We ran DFT (r2SCAN) on LiPt3Sn2 in R-3m, No. 166 and found that its magnetic moment is 0.00 μB/formula unit.
We ran SCAN on Fe6GaGe in P-6m2, No. 187 and found that its magnetic moment is 14.99 μB/formula unit.
When Ni2Pd6Te in Immm, No. 71 is calculated with DFT (r2SCAN), the magnetic moment is 2.53 μB/formula unit.
When FePdH in R3m, No. 160 is calculated with DFT (r2SCAN), the magnetic moment is 3.20 μB/formula unit.
We ran r2SCAN+D3 on BaGd2ZnO5 in Pnma, No. 62 (remark: in its own antiferromagnetic order) and found that its magnetic moment is 0.00 μB/formula unit.
When HfNb2TiO8 in P2/m, No. 10 is calculated with SCAN (remark: another spin order may be lower), the magnetic moment is 1.99 μB/formula unit.
When Sc2HfPt3SnSb2 in P-4m2, No. 115 is calculated with r2SCAN+rVV10, the magnetic moment is 0.00 μB/formula unit.
We ran DFT-LDA on CoCu in P-3m1 (remark: other calculations of this phase find no net moment) and found that its magnetic moment is 1.65 μB/formula unit.
When Ba2CuWO6 in I4/mmm is calculated with DFT (r2SCAN), the magnetic moment is 0.00 μB/formula unit.
We ran r2SCAN+rVV10 on BiScSe in P4/nmm and found that its magnetic moment is 0.00 μB/formula unit.
When Y3MoO6 in R-3, No. 148 is calculated with PBEsol+SOC, the magnetic moment is 0.01 μB/formula unit.
When Heusler Fe2VSi is calculated with DFT (r2SCAN), the magnetic moment is 0.00 μB/formula unit.
We ran r2SCAN+rVV10 on Cs12HfSiTe2F16 in Cmmm, No. 65 and found that its magnetic moment is 0.00 μB/formula unit.
We ran r2SCANh on YAg16Ga15Te8S24 in P1, No. 1 and found that its magnetic moment is 0.00 μB/formula unit.
When Sr5I2O12 in P1 is calculated with DFT (PBE), the magnetic moment is 0.00 μB/formula unit.
We ran DFT (r2SCAN) on Sr2IrH4 in I4/mmm, No. 139 and found that its magnetic moment is 0.00 μB/formula unit.
We ran DFT (PBEsol) on Cd2MnNbO6 in C2 (remark: not the ground state) and found that its magnetic moment is 4.0 μB/formula unit.
When Y3As2Te in P-3m1, No. 164 is calculated with r2SCAN+rVV10, the magnetic moment is 0.00 μB/formula unit.
We ran r2SCAN+U on Na2Cu5Ge4O14 in P-1 and found that its magnetic moment is 0.00 μB/formula unit.
We ran DFT (PBE) on Co2C (dicobalt carbide) in P4_2/mnm, No. 136 and found that its magnetic moment is 0.43 μB/formula unit.
We ran DFT (r2SCAN) on HfZrMo2O8 in P2/m, No. 10 (remark: another spin order may be lower) and found that its magnetic moment is 4.00 μB/formula unit.
We ran hybrid DFT (HSE06) on MgVO3 in Cmcm, No. 63 (remark: other calculations of this phase find no net moment) and found that its magnetic moment is 1.0 μB/formula unit.
We ran DFT (PBEsol) on LaCrGe2 in Cmcm, No. 63 (remark: another spin order may be lower) and found that its magnetic moment is 3.34 μB/formula unit.
We ran DFT (r2SCAN) on Pd5B2 in C2/c, No. 15 and found that its magnetic moment is 0.00 μB/formula unit.